Computed values

At the PBEsol level, calcium iron lead oxide (Ca$_{3}$Fe$_{2}$PbO$_{9}$) (space group P$\bar{3}$m1) (constrained to the Ba$_{3}$Fe$_{2}$PbO$_{9}$ lattice) shows a magnetization M of 0.40 μB/atom.
According to r2SCAN+rVV10 with HSE06 band edges, a Pm$\bar{3}$m TmIn$_{3}$(110)/I$\bar{4}$2d AgInTe$_{2}$(110) stack (remark: this method failed a lab check: a barrier's change between two metals on one substrate; 4f levels left out) has an n-type Schottky barrier height of 0.04 eV and a p-type Schottky barrier height of 0.75 eV.
At the HSE06+SOC level, tetragonal dimagnesium cobalt pentahydride shows an undoped a-axis Seebeck coefficient at 900 K of -296 μV K⁻¹ and an undoped thermopower at 900 K with ∇T along c of -419 μV K⁻¹.
According to r2SCAN, cobalt aluminum germanide (CoAl$_{6}$Ge$_{2}$) (space group P$\bar{6}$2m) has an unscreened plasma energy of the conduction electrons of 4.95 eV, a minimum unscreened ħω_p over polarizations of 3.79 eV, a position of the lowest plasmon resonance of 17.18 eV, a solar-weighted absorptance of an optically thick sample of 37 %, a visible light transmittance of a 10 nm film of 9 % and a hyperbolic bandwidth of 0.00 eV.
At the r2SCAN level, vanadium molybdenum carbide (VMoC) (space group P3m1) shows a formation energy per atom of -0.35 eV atom⁻¹.
At the HSE06 level, barium vanadium fluoride (Ba$_{2}$V$_{2}$F$_{11}$) (space group P3$_{2}$) shows a computed bandgap energy of 1.91 eV.
At the HSEsol level, SbAs$_{3}$Te$_{6}$ (space group Cm) shows a volume per atom of 29.3 Å3/atom.
At the r2SCAN+U level, yttrium nickel cobalt oxide (YNiCoO$_{4}$) (space group P2$_{1}$/m) shows a formation energy per atom of -2.09 eV atom⁻¹.
According to HSE06, IrPt3Rh4 (space group R-3m) has a formation energy per atom of 0.03 eV atom⁻¹.
According to r2SCAN+rVV10, Fm$\bar{3}$m Pt(100) grown on Fm$\bar{3}$m KCl(100) has a shortest film–substrate distance of 2.49 angstrom and an interfacial dipole energy of 2.02 eV.
According to r2SCAN, nickel gallium germanide (Ni$_{2}$Ga$_{2}$Ge) (space group P$\bar{3}$m1) has a volume per atom of 13.7 Å3/atom.
According to r2SCAN+U, ScSnMoO6 (space group P42nm) has a bandgap pressure coefficient α$_{P}$ of 1.0 meV/GPa, a computed volume deformation potential of the band gap a$_{V}$ of -0.21 eV, a computed direct band gap deformation potential ∂E$_{g}$,dir/∂ln V of -0.31 eV, a volume scaling exponent of the magnetic moment of 0.46 and a bulk modulus (K) of 212 GPa.
According to r2SCAN, mercury cadmium zinc telluride (Hg$_{2}$Cd$_{2}$ZnTe$_{5}$) (space group I$\bar{4}$m2) has a formation energy per atom of -0.41 eV atom⁻¹.
At the HSE06 level, TiSnO4 (space group P-421m) shows a computed bandgap energy of 3.49 eV.
At the PBEsol level, the (110) face of Hf$_{2}$AgCu intermetallic (space group P4mm) (film 9.4 angstroms in thickness) shows an electron work function of 4.30 eV.
At the PBEsol level, NiV2O6 (space group C2/m) shows an average distance from the Ni site to its 4 nearest neighbors of 1.985 angstrom.